First-principles data

According to r2SCAN+rVV10, orthorhombic TlCuZrTeS₂ in Cmcm, no. 63 has a shortest Cu–S distance of 2.27 Å, a shortest Zr–S distance of 2.59 Å, a shortest Cu–Te distance of 2.60 Å and a shortest Tl–S distance of 3.19 Å. According to r2SCAN meta-GGA, BaAgGe in Imm2 has a nearest-neighbour Ge–Ge distance of 2.76 Å, a shortest Ag–Ge distance of 2.80 Å, a shortest Ba–Ge distance of 3.32 Å and a shortest Ba–Ag distance of 3.35 Å. According to r2SCAN meta-GGA, Rb2NaHfOF5 in I4mm has a shortest Hf–O distance of 1.86 Å, a shortest Hf–F distance of 2.05 Å, a shortest Na–F distance of 2.28 Å and a shortest Rb–F distance of 3.01 Å. According to r2SCAN+rVV10, HTeSe2 in C2/m has a shortest H–Se distance of 1.48 Å and a shortest Te–Se distance of 2.58 Å. According to r2SCAN meta-GGA, BaMg4Al in Pmma has a shortest Mg–Al distance of 2.75 Å and a shortest Ba–Al distance of 3.43 Å. According to r2SCAN meta-GGA, orthorhombic SrAuO₂ in Pmma, no. 51 has a shortest Au–O distance of 2.05 Å and a shortest Sr–O distance of 2.50 Å. At the r2SCAN+U+rVV10 level, monoclinic V₃IBr₇ in Cm, no. 8 shows a shortest V–Br distance of 2.51 Å and a shortest V–I distance of 2.79 Å. At the r2SCAN meta-GGA level, tetragonal ordered Sc₂Mg₀.₅Zn₀.₅ in P4/mmm, no. 123 shows a shortest Sc–Zn distance of 2.90 Å and a shortest Sc–Mg distance of 3.22 Å. At the r2SCAN meta-GGA level, orthorhombic AgAu₃Si in Amm2, no. 38 shows a shortest Au–Si distance of 2.37 Å and a shortest Ag–Au distance of 2.86 Å. According to r2SCAN meta-GGA, orthorhombic Ho₃Ir₃Ga₈ in Immm, no. 71 has a nearest-neighbour Ga–Ga distance of 2.52 Å, a shortest Ir–Ga distance of 2.54 Å, a shortest Ho–Ir distance of 2.93 Å and a shortest Ho–Ga distance of 3.01 Å. According to r2SCAN+rVV10, triclinic BaAu₂SiSe₃S in P1, no. 1 has a shortest Si–S distance of 2.14 Å, a shortest Si–Se distance of 2.30 Å, a shortest Au–S distance of 2.34 Å, a shortest Au–Se distance of 2.45 Å and a shortest Ba–S distance of 3.31 Å. According to r2SCAN meta-GGA, hexagonal Y₂Fe₁₇ has a nearest-neighbour Fe–Fe distance of 2.37 Å and a shortest Y–Fe distance of 2.94 Å. At the r2SCAN meta-GGA level, tetragonal Y₅Rh₄Si₁₀ in P4/mbm, no. 127 shows a nearest-neighbour Si–Si distance of 2.36 Å, a shortest Rh–Si distance of 2.37 Å and a shortest Y–Si distance of 2.89 Å. At the r2SCAN+rVV10 level, triclinic C₂₀H₁₄Co in P-1, no. 2 shows a shortest C–H distance of 1.08 Å, a nearest-neighbour C–C distance of 1.37 Å and a shortest Co–C distance of 1.98 Å. At the r2SCAN meta-GGA level, monoclinic Sr₂SnO₂Se₂ in C2/m, no. 12 shows a shortest Sn–O distance of 1.99 Å, a shortest Sr–O distance of 2.43 Å and a shortest Sn–Se distance of 2.78 Å. At the r2SCAN+U level, K2AgNpCl8 in P2/m shows a shortest Ag–Cl distance of 2.37 Å, a shortest Np–Cl distance of 2.59 Å and a shortest K–Cl distance of 3.06 Å. At the r2SCAN+rVV10 level, KHg2RuCl8 in P-1 shows a shortest Ru–Cl distance of 2.34 Å, a shortest Hg–Cl distance of 2.56 Å and a shortest K–Cl distance of 3.07 Å. At the r2SCAN+rVV10 level, CaZnSb2 in Pnma shows a shortest Zn–Sb distance of 2.75 Å, a nearest-neighbour Sb–Sb distance of 2.91 Å and a shortest Ca–Sb distance of 3.27 Å. At the r2SCAN+rVV10 level, monoclinic NaLiGaBr₃ in P2₁/m, no. 11 shows a shortest Li–Br distance of 2.49 Å, a shortest Na–Br distance of 2.91 Å and a shortest Ga–Br distance of 2.95 Å. At the r2SCAN+rVV10 level, NaSmTe2 in R-3m shows a shortest Sm–Te distance of 3.14 Å and a shortest Na–Te distance of 3.22 Å. At the r2SCAN+rVV10 level, monoclinic Ba₆Bi₂AsS in P2₁/c, no. 14 shows a shortest Ba–S distance of 3.12 Å, a shortest Ba–As distance of 3.16 Å and a shortest Ba–Bi distance of 3.55 Å. According to r2SCAN meta-GGA, tetragonal Na₄NpO₅ in I4/m, no. 87 has a shortest Np–O distance of 2.00 Å and a shortest Na–O distance of 2.33 Å. According to r2SCAN+rVV10, triclinic C₂₈H₂₀N₂O₄ in P-1, no. 2 has a shortest C–H distance of 1.08 Å, a shortest C–O distance of 1.21 Å, a shortest C–N distance of 1.29 Å and a nearest-neighbour C–C distance of 1.38 Å. According to r2SCAN meta-GGA, monoclinic Pd₈P₂Te in C2/m, no. 12 has a shortest Pd–P distance of 2.31 Å and a shortest Pd–Te distance of 2.74 Å.